Simulation summary

compound, space group, method, result
hexagonal B2 Lu1 Ru3, P6/mmm, r²SCAN, unit cell volume (Z = 1) 77.10 Å³
monoclinic Cl1 Cs2 Cu4 F11, C2, r²SCAN, volume of the unit cell (Z = 2) 561.6 Å³
rhombohedral Ba1 Cu2 Mg1, R-3m, r²SCAN+SOC, "cell volume V (hexagonal axes, 12 atoms) 298.0 Å³; volume per atom 24.84 Å³"
GaCl, Cmcm, optB88-vdW, conventional cell volume 205.5 Å³; number of formula units Z 4
tetragonal O2 Te1 Y2, I4/mmm, r²SCANh, conventional cell volume 191.1 Å³; number of formula units Z 2
cubic Ba2 O6 Ta1 Zn1, Fm-3m, r²SCAN, conventional cell volume (40 atoms) 544.0 Å³; volume per atom 13.60 Å³
tetragonal Co3 Pd3 Pt1 W1, P-4m2, MACE-MPA-0 (machine-learned potential), unit cell volume (Z = 1) 109.9 Å³
tetragonal B1 Cu1 O2, I-42d, r²SCAN, volume of the unit cell 128.3 Å³; number of formula units Z 4
CdI2-type MgBr2, P-3m1, r²SCAN+rVV10, conventional cell volume 79.35 Å³; number of atoms in the cell 3
tetragonal K₅H(CN₂)₂, P4/ncc, r²SCAN+rVV10, unit cell volume 880.3 Å³; number of formula units Z 4; volume per atom 18.34 Å³
orthorhombic Ba2 Nb1 O6 Sc1, Amm2, GGA-PBE, volume of the conventional unit cell (20 atoms) 292.5 Å³
Lu5TaN6, C2/m, r²SCAN, unit-cell volume (Z = 2) 301.4 Å³; volume per atom 12.56 Å³
tetragonal Cl2 F5 Hg2 K3, I4/mmm, r²SCAN, unit cell volume 501.1 Å³; number of formula units Z 2
TlGa3AlP5, R3m, BLYP+D3(BJ), "cell volume (hexagonal axes, 30 atoms) 657.8 Å³; volume per atom 21.93 Å³"
orthorhombic Cd1 Mg2 Se3, Cmc2₁, r²SCAN+rVV10, cell volume 643.0 Å³; number of atoms in the cell 24
tetragonal Si1 W1, P4/nmm, HSE12s, unit cell volume 55.41 Å³; number of formula units Z 2; volume per atom 13.85 Å³